Simulation summary

(012) GdDy3Ni4 surface [Pm] by DFT (r2SCAN) -> surface energy per unit area 1.21 J m⁻²
Co2PdTe4 [Fd-3m] by PBEsol + SOC -> TCR at 300 K 0.36 % per K, volume resistivity at 77 K 9.0 micro-ohm cm, ρ_wire (8 nm, 300 K, best of three axes) 89 micro-ohm cm, 300 K current-weighted mean free path of conduction electrons 7.8 nm, Drude scattering time τ at 300 K 16 fs, Wiedemann–Franz electronic thermal conductivity at 300 K 13 W m⁻¹ K⁻¹
BaGa2Si2O8 [C2/c] by DFT (r2SCAN) -> electron Fröhlich coupling constant 3.16, polaronic binding energy of a conduction electron 149 meV, m*_pol (electron) 0.91 m₀, Fröhlich α (holes) 19.0, average longitudinal optical (LO) phonon energy 45 meV
barium vanadium trisulfide (BaVS3) [Pnma] by DFT (r2SCAN) -> spin splitting between the valence band edges 0.53 eV, opposite-spin conduction band edge above the CBM 0.34 eV